Calculated properties

La2Mg4NiRh (Amm2) by r2SCAN meta-GGA => La 5d PDOS at E_F (states/eV/La atom) 1.08, La 4f PDOS at E_F (states/eV/La atom) 0.11, Ni 3d PDOS at E_F (states/eV/Ni atom) 0.40, Rh 4d PDOS at E_F (states/eV/Rh atom) 0.34
ScCr2HfS6 (R3) by r2SCAN meta-GGA => Sc 3d PDOS at E_F (states/eV/Sc atom) 0.12, Cr 3d PDOS at E_F (states/eV/Cr atom) 0.95, Hf 5d PDOS at E_F (states/eV/Hf atom) 0.27, S 3p PDOS at E_F (states/eV/S atom) 0.14
Zr4WC5 (R-3m) by r2SCAN meta-GGA => Zr 4d PDOS at E_F (states/eV/Zr atom) 0.13, W 5d PDOS at E_F (states/eV/W atom) 0.93, C 2p PDOS at E_F (states/eV/C atom) 0.17
Ce3Al (P63/mmc) by r2SCAN meta-GGA => Ce 5d PDOS at E_F (states/eV/Ce atom) 0.62, Ce 4f PDOS at E_F (states/eV/Ce atom) 1.60, Al 3p PDOS at E_F (states/eV/Al atom) 0.20
CaY3Bi4 (P2/c) by r²SCAN+rVV10 => Ca 3d PDOS at E_F (states/eV/Ca atom) 0.20, Y 4d PDOS at E_F (states/eV/Y atom) 0.18, Bi 6s PDOS at E_F (states/eV/Bi atom) 0.003, Bi 6p PDOS at E_F (states/eV/Bi atom) 0.42
C15 HoPt2 by r2SCAN meta-GGA => Ho 5d PDOS at E_F (states/eV/Ho atom) 0.50, Pt 5d PDOS at E_F (states/eV/Pt atom) 0.25
ThMg3Rh4 (R-3m) by r2SCAN meta-GGA => Th 6d PDOS at E_F (states/eV/Th atom) 0.30, Th 5f PDOS at E_F (states/eV/Th atom) 0.068, Rh 4d PDOS at E_F (states/eV/Rh atom) 0.28
tetragonal Heusler Rh2FeSn by r2SCAN meta-GGA => Rh 4d PDOS at E_F (states/eV/Rh atom) 0.23, Fe 3d PDOS at E_F (states/eV/Fe atom) 0.30, Sn 5s PDOS at E_F (states/eV/Sn atom) 0.022, Sn 5p PDOS at E_F (states/eV/Sn atom) 0.16
Zr3RhAu2Al3 (P-62m) by r2SCAN meta-GGA => Zr 4d PDOS at E_F (states/eV/Zr atom) 0.78, Rh 4d PDOS at E_F (states/eV/Rh atom) 0.28, Au 5d PDOS at E_F (states/eV/Au atom) 0.12, Al 3p PDOS at E_F (states/eV/Al atom) 0.26
Sc2Rh5CuSi2 (P4/mbm) by r2SCAN meta-GGA => Sc 3d PDOS at E_F (states/eV/Sc atom) 0.35, Rh 4d PDOS at E_F (states/eV/Rh atom) 0.33, Cu 3d PDOS at E_F (states/eV/Cu atom) 0.12, Si 3p PDOS at E_F (states/eV/Si atom) 0.19
PdPt4Cu (P4/mmm) by r2SCAN meta-GGA => Pd 4d PDOS at E_F (states/eV/Pd atom) 1.75, Pt 5d PDOS at E_F (states/eV/Pt atom) 1.45, Cu 3d PDOS at E_F (states/eV/Cu atom) 0.50
Ca2MgZn4Ga3 (P-4m2) by r2SCAN meta-GGA => Ca 3d PDOS at E_F (states/eV/Ca atom) 0.43, Zn 3d PDOS at E_F (states/eV/Zn atom) 0.013, Ga 4s PDOS at E_F (states/eV/Ga atom) 0.026, Ga 4p PDOS at E_F (states/eV/Ga atom) 0.62
ScTi2In (Ama2) by r2SCAN meta-GGA => Sc 3d PDOS at E_F (states/eV/Sc atom) 0.45, Ti 3d PDOS at E_F (states/eV/Ti atom) 0.53, In 5s PDOS at E_F (states/eV/In atom) 0.006, In 5p PDOS at E_F (states/eV/In atom) 0.089
NbMn4P2 (P42/mnm) by r2SCAN meta-GGA => Nb 4d PDOS at E_F (states/eV/Nb atom) 0.84, Mn 3d PDOS at E_F (states/eV/Mn atom) 0.67, P 3p PDOS at E_F (states/eV/P atom) 0.055
La6MgZn2 (Immm) by r2SCAN meta-GGA => La 5d PDOS at E_F (states/eV/La atom) 1.40, La 4f PDOS at E_F (states/eV/La atom) 0.14, Zn 3d PDOS at E_F (states/eV/Zn atom) 0.018
Ba2ZnScSe5 (Cmc21) by r²SCAN+rVV10 => Ba 5d PDOS at E_F (states/eV/Ba atom) 0.075, Zn 3d PDOS at E_F (states/eV/Zn atom) 0.060, Sc 3d PDOS at E_F (states/eV/Sc atom) 0.057, Se 4p PDOS at E_F (states/eV/Se atom) 0.86
TiMoAs2 (P-3m1) by r2SCAN meta-GGA => Ti 3d PDOS at E_F (states/eV/Ti atom) 0.92, Mo 4d PDOS at E_F (states/eV/Mo atom) 0.66, As 4s PDOS at E_F (states/eV/As atom) 0.006, As 4p PDOS at E_F (states/eV/As atom) 0.099
Na3TlF7 (Cm) by r2SCAN meta-GGA => Tl 6s PDOS at E_F (states/eV/Tl atom) 0.001, Tl 6p PDOS at E_F (states/eV/Tl atom) 0.002, F 2p PDOS at E_F (states/eV/F atom) 0.10
BaAu2Zn3 (P6/mmm) by r2SCAN meta-GGA => Ba 5d PDOS at E_F (states/eV/Ba atom) 1.09, Au 5d PDOS at E_F (states/eV/Au atom) 0.090, Zn 3d PDOS at E_F (states/eV/Zn atom) 0.007
Ba4Ag3Al (Pmm2) by r2SCAN meta-GGA => Ba 5d PDOS at E_F (states/eV/Ba atom) 0.79, Ag 4d PDOS at E_F (states/eV/Ag atom) 0.028, Al 3p PDOS at E_F (states/eV/Al atom) 0.85
HfNbCu2Si4 (P4mm) by r2SCAN meta-GGA => Hf 5d PDOS at E_F (states/eV/Hf atom) 0.33, Nb 4d PDOS at E_F (states/eV/Nb atom) 0.38, Cu 3d PDOS at E_F (states/eV/Cu atom) 0.043, Si 3p PDOS at E_F (states/eV/Si atom) 0.11
TaSeS (P-3m1) by r²SCAN+rVV10 => Ta 5d PDOS at E_F (states/eV/Ta atom) 0.99, Se 4p PDOS at E_F (states/eV/Se atom) 0.11, S 3p PDOS at E_F (states/eV/S atom) 0.18
Ca2AgGe2 (C2/m) by r2SCAN meta-GGA => Ca 3d PDOS at E_F (states/eV/Ca atom) 0.24, Ag 4d PDOS at E_F (states/eV/Ag atom) 0.072, Ge 4s PDOS at E_F (states/eV/Ge atom) 0.012, Ge 4p PDOS at E_F (states/eV/Ge atom) 0.46
CaIrInGa (C2/m) by r2SCAN meta-GGA => Ca 3d PDOS at E_F (states/eV/Ca atom) 0.30, Ir 5d PDOS at E_F (states/eV/Ir atom) 0.46, In 5s PDOS at E_F (states/eV/In atom) 0.063, In 5p PDOS at E_F (states/eV/In atom) 0.45, Ga 4s PDOS at E_F (states/eV/Ga atom) 0.052, Ga 4p PDOS at E_F (states/eV/Ga atom) 0.45